compound & symmetry & method & remark & E$_{a}$(CO(g) dissociative adsorption, r2SCAN) [eV] \\
\hline
HfTiN$_{2}$ (10-14) & R-3m & DFT (r2SCAN) & on (10−14), with the saddle 0.27 eV below the gas & 0.00 \\